First-principles data

Compound & Symmetry & Theory & SOC-included electronic gap at the HSE06 level [eV] & Signed inversion gap at the HSE06 level (positive if normal, negative if inverted) [eV] & Topologically nontrivial band gap calculated with HSE06 [eV] \\
\hline
SbSe & R-3m & HSE06 with spin-orbit coupling & 0.00 & -0.16 & 0.00 \\